cubic GaPu₃ / DFT (PBEsol) (remark: not the ground state) / volume of the unit cell (Z = 1): 87.59 Å³ / volume per atom: 21.90 Å³
gallium(III) iodide (No. 14) / r2SCAN+D4 / volume of the unit cell (Z = 4): 667.4 Å³
As₄Au₂Sr₃Zn₂ (No. 12) / DFT (PBEsol) / volume of the unit cell (22 atoms): 514.4 Å³ / volume per atom: 23.38 Å³
MnRhNiGe (F-43m) / DFT (PBEsol) / volume of the unit cell (16 atoms): 203.2 Å³ / volume per atom: 12.70 Å³
AlMgO₄Sc (No. 74) / DFT (r2SCAN) / volume of the unit cell: 299.4 Å³ / number of atoms in the cell: 28
zinc-blende gallium mononitride (No. 216) / DFT (r2SCAN) / volume of the unit cell (Z = 4): 91.50 Å³
Al₁₂NiPt (No. 2) / PET-MAD-S 1.6 (machine-learned potential) / volume of the unit cell (14 atoms): 209.7 Å³ / volume per atom: 14.98 Å³
BGaN₂ (No. 39) / rev-vdW-DF2 / volume of the unit cell: 174.3 Å³ / number of formula units Z: 4
YMgPTe (Pnma) / r2SCAN+rVV10 / volume of the unit cell: 393.6 Å³ / number of formula units Z: 4
Ge₂Mn (No. 140) / DFT (PBEsol) / volume of the unit cell: 169.1 Å³ / number of atoms in the cell: 12
CuScYZn (No. 216) / DFT (r2SCAN) / volume of the unit cell (Z = 4): 316.2 Å³
SrBi2Nb2O9 (Cmc21) / r2SCAN+rVV10 / volume of the unit cell: 761.0 Å³ / number of formula units Z: 4
baddeleyite titanium(IV) oxide / DFT (r2SCAN) / volume of the unit cell: 116.0 Å³ / number of atoms in the cell: 12
CdLiSb (No. 216) / DFT (r2SCAN) / volume of the unit cell (Z = 4): 298.8 Å³ / volume per atom: 24.90 Å³
CaHfO (Cm) / DFT (r2SCAN) / volume of the unit cell: 2669 Å³ / number of formula units Z: 52
AgPdSn₄ (No. 123) / mBEEF / volume of the unit cell: 141.4 Å³ / number of atoms in the cell: 6
HIRb₂ (No. 166) / r2SCAN+rVV10 / volume of the unit cell (hexagonal axes, Z = 3): 447.6 Å³ / volume per atom: 37.30 Å³
Mg₄Rh₃Zn (No. 139) / DFT (r2SCAN) / volume of the unit cell: 241.8 Å³ / number of formula units Z: 2
orthorhombic germanium(II) sulfide / DFT-LDA / volume of the unit cell: 155.7 Å³ / number of atoms in the cell: 8
AsB₃InSb₃ (No. 156) / DFT-LDA / volume of the unit cell (8 atoms): 156.3 Å³ / volume per atom: 19.53 Å³
ordered CdTe₀.₇₅S₀.₂₅ (No. 221) / SCAN / volume of the unit cell (8 atoms): 207.7 Å³ / volume per atom: 25.97 Å³
PtSSe₇Sn₃ (No. 8) / DFT (PBEsol) / volume of the unit cell: 608.5 Å³ / number of atoms in the cell: 24
Ba₆O₁₈Sc₂W₃ (No. 166) / DFT (r2SCAN) / volume of the unit cell (hexagonal axes, Z = 3): 1223 Å³
Al₂GaPSb₂ (No. 156) / DFT (PBE) / volume of the unit cell (Z = 2): 321.7 Å³